- SrSn₃S₄ [Pm]: HSE06, on the structure from r2SCAN HSE06 electronic dielectric constant 9.98